First-principles data

TaVC2 in Pmm2
functional: MACE-MPA-0 (machine-learned potential)
unit cell volume: 41.59 Å³
number of formula units Z: 1

Ni3PdGa3Al in R3, no. 146
functional: r2SCAN
unit cell volume (hexagonal axes, 24 atoms): 307.9 Å³

η-AuSn4 in Ccce, no. 68
functional: PET-OMAD-S (machine-learned potential)
unit cell volume: 496.0 Å³
number of formula units Z: 4

BiTiO3 in Pm-3m
functional: PBE
unit cell volume: 62.98 Å³
number of formula units Z: 1

Ni7Ru in Fm-3m, no. 225
functional: r2SCAN
remark: doubtful
unit cell volume (Z = 4): 355.3 Å³

Ti2SnN in P6_3/mmc, no. 194
functional: r2SCAN
unit cell volume (8 atoms): 115.9 Å³
volume per atom: 14.49 Å³

AlNb3 in Immm
functional: r2SCAN
unit cell volume (8 atoms): 140.7 Å³

Mg2TiGeSe6 in R3
functional: rMS-RPBEl
unit cell volume (hexagonal axes, 30 atoms): 694.1 Å³

MgGaAlSeSTe2 in P1, no. 1
functional: PBEsol
unit cell volume: 192.3 Å³
number of atoms in the cell: 7
volume per atom: 27.47 Å³

WGeSi2O8 in P3, no. 143
functional: r2SCAN
unit cell volume: 214.8 Å³
number of atoms in the cell: 12

LaAuO2 in R-3m
functional: r2SCAN
unit cell volume (hexagonal axes): 232.7 Å³
number of formula units Z: 3
volume per atom: 19.39 Å³

Rb3KPo2 in P-4m2
functional: r2SCAN
unit cell volume (6 atoms): 323.5 Å³

RbSnTe2 in I4/mcm, no. 140
functional: vdW-DF-cx
unit cell volume: 576.2 Å³
number of formula units Z: 4

L10 TaIr
functional: r2SCAN
unit cell volume (Z = 1): 31.62 Å³
volume per atom: 15.81 Å³

Sc3InGa2N6 in C2, no. 5
functional: PET-OMAD-S (machine-learned potential)
unit cell volume: 260.6 Å³
number of atoms in the cell: 24

HfVRe in Imma
functional: PBEsol
unit cell volume: 194.5 Å³
number of formula units Z: 4
volume per atom: 16.21 Å³

Cd2SnPbPAs3 in P1, no. 1
functional: PBEsol
unit cell volume (Z = 1): 223.9 Å³

low-cristobalite AlPO4 in C222_1, no. 20
functional: HSE06
unit cell volume (Z = 4): 378.6 Å³

cubic LaTiO3 in Pm-3m, no. 221
functional: revTPSS
unit cell volume (Z = 1): 61.13 Å³

TlMnO3 in R3c, no. 161
functional: PBE
unit cell volume (hexagonal axes, Z = 6): 346.5 Å³

Sr4Rh2CuZn in P-6m2, no. 187
functional: r²SCAN+rVV10
unit cell volume: 250.5 Å³
number of atoms in the cell: 8

GaAl2P3 in I-4m2, no. 119
functional: PBEsol
unit cell volume: 243.9 Å³
number of atoms in the cell: 12

Ag5FCl4 in I4/mmm, no. 139
functional: PET-MAD-S 1.6 (machine-learned potential)
unit cell volume (Z = 2): 429.4 Å³

YCuAs in P-6m2, no. 187
functional: LDA
unit cell volume (3 atoms): 53.66 Å³

Li7CrN4 in P4_2/nmc, no. 137
functional: r2SCAN
unit cell volume: 214.8 Å³
number of atoms in the cell: 24
volume per atom: 8.950 Å³

AgGaO2 in P4/mmm
functional: r²SCAN+D3(BJ)
unit cell volume (4 atoms): 50.32 Å³

WMo7N8 in Cm
functional: PBE
unit cell volume: 325.2 Å³
number of atoms in the cell: 32

TiSe2 in P6_3/mmc, no. 194
functional: r²SCAN+D3(BJ)
unit cell volume: 259.1 Å³
number of formula units Z: 4

B3NPAs in P3m1, no. 156
functional: PBEsol
unit cell volume (6 atoms): 62.40 Å³

Ni2Se in Cmcm, no. 63
functional: vdW-DF2
unit cell volume (Z = 4): 213.2 Å³

Os3Al2 in I4/mmm
functional: r2SCAN
unit cell volume (Z = 2): 135.7 Å³

TaMo6 in R-3, no. 148
functional: PET-OMat-S (machine-learned potential)
unit cell volume (hexagonal axes): 338.0 Å³
number of formula units Z: 3